DFT (PBEsol) predicts that cubic Laves phase Pd$_2$Ca has a resistivity ρ at 300 K of 18.1 uOhm cm. DFT (r2SCAN) predicts that B2 LaMg (space group Pm$\bar{3}$m, #221) (+2% uniaxial strain along [001]) has a resistivity ρ at 300 K of 61.7 uOhm cm.